{"compound": "rhombohedral InSiTe", "space_group": "R-3m, rhombohedral", "system": "at 300 K", "method": "r2SCAN+rVV10", "percentage ratio of third-order to harmonic forces under classical thermal sampling": 17, "percentage contribution of four-phonon processes to the scattering of heat-carrying phonons": 25, "wave-like tunneling share of κ_L in percent": 0.00}
{"compound": "cubic Ca6Sn2NH", "space_group": "Fm-3m, cubic", "system": "at 300 K", "method": "DFT-r2SCAN", "percentage ratio of third-order to harmonic forces under classical thermal sampling": 16, "percentage contribution of four-phonon processes to the scattering of heat-carrying phonons": 14, "wave-like tunneling share of κ_L in percent": 6}
{"compound": "ortho-II Ba4Y2Cu6O13", "system": "at 300 K", "method": "DFT-r2SCAN", "percentage ratio of third-order to harmonic forces under classical thermal sampling": 19, "percentage contribution of four-phonon processes to the scattering of heat-carrying phonons": 14, "wave-like tunneling share of κ_L in percent": 16}
{"compound": "trigonal Nb3SeBr7", "space_group": "P3m1, trigonal", "system": "at 300 K", "method": "r2SCAN+rVV10", "percentage ratio of third-order to harmonic forces under classical thermal sampling": 15, "percentage contribution of four-phonon processes to the scattering of heat-carrying phonons": 4, "wave-like tunneling share of κ_L in percent": 2}
{"compound": "orthorhombic ordered Sr0.25Ca0.75Te", "space_group": "Cmmm, orthorhombic", "system": "at 600 K", "method": "r2SCAN+rVV10", "percentage ratio of third-order to harmonic forces under classical thermal sampling": 29, "percentage contribution of four-phonon processes to the scattering of heat-carrying phonons": 18, "wave-like tunneling share of κ_L in percent": 6}
{"compound": "trigonal Mn3Si2Te6", "space_group": "P-31c, trigonal", "system": "at 300 K", "method": "r2SCAN+rVV10", "percentage ratio of third-order to harmonic forces under classical thermal sampling": 19, "percentage contribution of four-phonon processes to the scattering of heat-carrying phonons": 8, "wave-like tunneling share of κ_L in percent": 14}
{"compound": "orthorhombic RbAuO2 (rubidium gold oxide)", "space_group": "Cmcm, orthorhombic", "system": "at 300 K", "method": "DFT-r2SCAN", "percentage ratio of third-order to harmonic forces under classical thermal sampling": 15, "percentage contribution of four-phonon processes to the scattering of heat-carrying phonons": 14, "wave-like tunneling share of κ_L in percent": 4}
{"compound": "tetragonal Cu6TaVS8 (copper tantalum vanadium sulfide)", "space_group": "P-4m2, tetragonal", "system": "at 600 K", "method": "DFT-r2SCAN", "percentage ratio of third-order to harmonic forces under classical thermal sampling": 27, "percentage contribution of four-phonon processes to the scattering of heat-carrying phonons": 19, "wave-like tunneling share of κ_L in percent": 6}
{"compound": "orthorhombic NaGaO2 (sodium gallium oxide)", "space_group": "Pna21, orthorhombic", "system": "at 600 K", "method": "DFT-r2SCAN", "percentage ratio of third-order to harmonic forces under classical thermal sampling": 27, "percentage contribution of four-phonon processes to the scattering of heat-carrying phonons": 14, "wave-like tunneling share of κ_L in percent": 14}
{"compound": "cubic HfAuAl intermetallic", "space_group": "F-43m, cubic", "system": "at 300 K", "method": "DFT-r2SCAN", "percentage ratio of third-order to harmonic forces under classical thermal sampling": 14, "percentage contribution of four-phonon processes to the scattering of heat-carrying phonons": 9, "wave-like tunneling share of κ_L in percent": 0.00}
{"compound": "monoclinic TlSbO2", "space_group": "C2/c, monoclinic", "system": "at 300 K", "method": "r2SCAN+rVV10", "percentage ratio of third-order to harmonic forces under classical thermal sampling": 17, "percentage contribution of four-phonon processes to the scattering of heat-carrying phonons": 13, "wave-like tunneling share of κ_L in percent": 6}
{"compound": "BiNiTaO6", "space_group": "P42nm", "system": "at 300 K", "method": "r2SCAN+U", "percentage ratio of third-order to harmonic forces under classical thermal sampling": 15, "percentage contribution of four-phonon processes to the scattering of heat-carrying phonons": 5, "wave-like tunneling share of κ_L in percent": 5}
{"compound": "tetragonal MnInAlSe4 (manganese indium aluminum selenide)", "space_group": "I-4, tetragonal", "system": "at 600 K", "method": "r2SCAN+rVV10", "percentage ratio of third-order to harmonic forces under classical thermal sampling": 28, "percentage contribution of four-phonon processes to the scattering of heat-carrying phonons": 20, "wave-like tunneling share of κ_L in percent": 5}
{"compound": "palladseite (Pd17Se15)", "system": "at 300 K", "method": "DFT-r2SCAN", "percentage ratio of third-order to harmonic forces under classical thermal sampling": 20, "percentage contribution of four-phonon processes to the scattering of heat-carrying phonons": 11, "wave-like tunneling share of κ_L in percent": 22}
{"compound": "orthorhombic Sr3Te2Se", "space_group": "Immm, orthorhombic", "system": "at 600 K", "method": "r2SCAN+rVV10", "percentage ratio of third-order to harmonic forces under classical thermal sampling": 26, "percentage contribution of four-phonon processes to the scattering of heat-carrying phonons": 21, "wave-like tunneling share of κ_L in percent": 7}
{"compound": "orthorhombic Sr2ZnAsP", "space_group": "Cmc21, orthorhombic", "system": "at 300 K", "method": "r2SCAN+rVV10", "percentage ratio of third-order to harmonic forces under classical thermal sampling": 18, "percentage contribution of four-phonon processes to the scattering of heat-carrying phonons": 19, "wave-like tunneling share of κ_L in percent": 20}
{"compound": "ZnMn2GaO6", "space_group": "P1", "system": "at 600 K", "method": "r2SCAN+U", "percentage ratio of third-order to harmonic forces under classical thermal sampling": 21, "percentage contribution of four-phonon processes to the scattering of heat-carrying phonons": 11, "wave-like tunneling share of κ_L in percent": 15}
{"compound": "tetragonal CeSF", "space_group": "P4/nmm, tetragonal", "system": "at 300 K", "method": "DFT-r2SCAN", "percentage ratio of third-order to harmonic forces under classical thermal sampling": 15, "percentage contribution of four-phonon processes to the scattering of heat-carrying phonons": 5, "wave-like tunneling share of κ_L in percent": 4}
{"compound": "cubic RhPTe", "space_group": "P213, cubic", "system": "at 300 K", "method": "DFT-r2SCAN", "percentage ratio of third-order to harmonic forces under classical thermal sampling": 12, "percentage contribution of four-phonon processes to the scattering of heat-carrying phonons": 2, "wave-like tunneling share of κ_L in percent": 0.00}
{"compound": "α-KYW2O8", "system": "at 300 K", "method": "DFT-r2SCAN", "percentage ratio of third-order to harmonic forces under classical thermal sampling": 14, "percentage contribution of four-phonon processes to the scattering of heat-carrying phonons": 9, "wave-like tunneling share of κ_L in percent": 14}
{"compound": "orthorhombic SrAlB3O7", "space_group": "Cmme, orthorhombic", "system": "at 300 K", "method": "DFT-r2SCAN", "percentage ratio of third-order to harmonic forces under classical thermal sampling": 10, "percentage contribution of four-phonon processes to the scattering of heat-carrying phonons": 5, "wave-like tunneling share of κ_L in percent": 5}
{"compound": "monoclinic SnP2O7", "space_group": "P21/c, monoclinic", "system": "at 600 K", "method": "DFT-r2SCAN", "percentage ratio of third-order to harmonic forces under classical thermal sampling": 18, "percentage contribution of four-phonon processes to the scattering of heat-carrying phonons": 42, "wave-like tunneling share of κ_L in percent": 47}
{"compound": "orthorhombic PbHfS3 (lead hafnium sulfide)", "space_group": "Pnma, orthorhombic", "system": "at 300 K", "method": "r2SCAN+rVV10", "percentage ratio of third-order to harmonic forces under classical thermal sampling": 17, "percentage contribution of four-phonon processes to the scattering of heat-carrying phonons": 11, "wave-like tunneling share of κ_L in percent": 9}
{"compound": "SrMnTeO6", "space_group": "P312", "system": "at 600 K", "method": "r2SCAN+U", "percentage ratio of third-order to harmonic forces under classical thermal sampling": 19, "percentage contribution of four-phonon processes to the scattering of heat-carrying phonons": 10, "wave-like tunneling share of κ_L in percent": 6}